When monoclinic MgAm2VO6 (space group C2/m) is calculated with r²SCAN+U, the NN V–O separation is 1.87 Å, the NN Mg–O separation is 2.03 Å and the NN Am–O separation is 2.37 Å.

We ran r²SCAN+U on Mn7V5O16 (space group P21/c) and found that its NN Mn–O separation is 1.94 Å and its NN V–O separation is 1.98 Å.

We ran r²SCAN on Li2Rh2GeO6 (space group C2/m) and found that its NN Ge–O separation is 1.88 Å, its NN Rh–O separation is 2.02 Å and its NN Li–O separation is 2.16 Å.

When monoclinic MnAlTeO6 (space group C2/c) is calculated with r²SCAN+U, the NN Al–O separation is 1.85 Å, the NN Te–O separation is 1.89 Å and the NN Mn–O separation is 1.97 Å.

We ran r²SCAN+rVV10 on tetragonal CsMnP (space group P4/nmm) and found that its NN Mn–P separation is 2.49 Å and its NN Cs–P separation is 3.47 Å.

When monoclinic NaBiSnS3 (space group P21/m) is calculated with r²SCAN+rVV10, the NN Sn–S separation is 2.63 Å, the NN Bi–S separation is 2.79 Å and the NN Na–S separation is 2.89 Å.

We ran r²SCAN on hexagonal NiSe and found that its NN Ni–Se separation is 2.53 Å.

When triclinic C22H32Na2O16 (space group P-1) is calculated with r²SCAN+rVV10, the NN H–O separation is 0.97 Å, the NN H–C separation is 1.08 Å, the NN C–O separation is 1.23 Å, the shortest C–C bond length is 1.38 Å and the NN Na–O separation is 2.34 Å.

We ran r²SCAN on orthorhombic CuPdGaO4 (space group Imma) and found that its NN Cu–O separation is 1.98 Å, its NN Ga–O separation is 1.99 Å and its NN Pd–O separation is 2.04 Å.

When monoclinic CaLaFe2O6 (space group P21/m) is calculated with r²SCAN+U, the NN Fe–O separation is 1.94 Å, the NN Ca–O separation is 2.38 Å and the NN La–O separation is 2.43 Å.

When tetragonal GdCm(PO4)2 (space group I-4m2) is calculated with r²SCAN, the NN P–O separation is 1.54 Å, the NN Gd–O separation is 2.37 Å and the shortest Cm–O bond length is 2.38 Å.

We ran r²SCAN on hexagonal ordered Hf0.5Ti0.5Zn3 (space group P-6m2) and found that its shortest Zn–Zn bond length is 2.68 Å, its NN Ti–Zn separation is 2.72 Å and its NN Hf–Zn separation is 2.76 Å.

We ran r²SCAN+rVV10 on rhombohedral K3CuS2 (space group R-3c) and found that its NN Cu–S separation is 2.12 Å and its NN K–S separation is 3.18 Å.

We ran r²SCAN on monoclinic Y4PtSe2S (space group P2/m) and found that its NN Y–Pt separation is 2.77 Å, its NN Y–S separation is 2.81 Å and its NN Y–Se separation is 2.92 Å.

We ran r²SCAN on tetragonal CaPdPtGe2 (space group P4/nmm) and found that its NN Pt–Ge separation is 2.46 Å, its NN Pd–Ge separation is 2.52 Å and its NN Ca–Pt separation is 3.29 Å.

We ran r²SCAN+U on rhombohedral Na4ZnCr3O8 (space group R-3m) and found that its NN Cr–O separation is 1.98 Å, its NN Zn–O separation is 2.09 Å and its NN Na–O separation is 2.29 Å.

We ran r²SCAN+rVV10 on monoclinic Li3PaBr2Cl6 (space group C2/m) and found that its NN Li–Br separation is 2.54 Å and its NN Pa–Cl separation is 2.55 Å.

We ran r²SCAN+U+rVV10 on K3Ag2MnCl9 (space group P-3m1) and found that its NN Mn–Cl separation is 2.43 Å, its NN Ag–Cl separation is 2.52 Å and its NN K–Cl separation is 3.49 Å.

When trigonal LaMgAg2Al2 (space group P-3m1) is calculated with r²SCAN, the NN Ag–Al separation is 2.61 Å, the NN Mg–Ag separation is 2.93 Å and the NN La–Al separation is 3.37 Å.

When Ga2TiF6 (space group C2/m) is calculated with r²SCAN+U+rVV10, the NN Ti–F separation is 1.87 Å and the NN Ga–F separation is 2.16 Å.

We ran r²SCAN on hexagonal LaPt3In3 (space group P63/m) and found that its NN Pt–In separation is 2.68 Å and its NN La–Pt separation is 3.13 Å.

When orthorhombic Mg8Pd2Pt (space group Immm) is calculated with r²SCAN, the NN Mg–Pd separation is 2.76 Å and the NN Mg–Pt separation is 2.82 Å.

When triclinic C5H8N12O5 (space group P-1) is calculated with r²SCAN+rVV10, the NN H–N separation is 1.03 Å, the NN O–N separation is 1.22 Å, the NN C–N separation is 1.31 Å, the shortest N–N bond length is 1.31 Å and the NN C–O separation is 1.36 Å.

We ran r²SCAN on monoclinic Ta2FeSi2 (space group C2/m) and found that its NN Fe–Si separation is 2.18 Å and its NN Ta–Si separation is 2.58 Å.

When hexagonal Pt3Ga2 (space group P63/mmc) is calculated with r²SCAN, the NN Pt–Ga separation is 2.54 Å.

When orthorhombic CePdIn4 (space group Cmcm) is calculated with r²SCAN, the NN Pd–In separation is 2.64 Å, the shortest In–In bond length is 2.96 Å and the NN Ce–In separation is 3.19 Å.

When tetragonal Hf2CuAg3 (space group P4mm) is calculated with r²SCAN, the NN Hf–Ag separation is 2.75 Å, the NN Cu–Ag separation is 2.78 Å and the shortest Ag–Ag bond length is 2.82 Å.

We ran r²SCAN on orthorhombic K2CuP2O7 (space group Pnma) and found that its NN P–O separation is 1.49 Å, its NN Cu–O separation is 1.94 Å and its NN K–O separation is 2.60 Å.

We ran r²SCAN+rVV10 on triclinic CsIrHBr6 (space group P1) and found that its NN H–Br separation is 1.55 Å, its NN Ir–Br separation is 2.43 Å and its NN Cs–Br separation is 3.59 Å.

When LaScGa2Al2 (space group P-3m1) is calculated with r²SCAN, the NN Ga–Al separation is 2.56 Å, the NN Sc–Al separation is 2.98 Å and the NN La–Ga separation is 3.31 Å.

When trigonal Cs2PuCl6 (space group P-3m1) is calculated with r²SCAN+U, the NN Pu–Cl separation is 2.61 Å and the NN Cs–Cl separation is 3.72 Å.

When triclinic CsPuI6 (space group P-1) is calculated with r²SCAN+U, the NN Pu–I separation is 2.98 Å and the NN Cs–I separation is 3.97 Å.